Computed values

trigonal SiO$_{2}$(10-10) on bcc Mo(110) / r2SCAN+rVV10 (remark: an idealized interface; this method failed its lab check) / relaxed-ion inverse interface capacitance: -2.5 m²/F / interface contribution to EOT (relaxed ions): -0.9 Å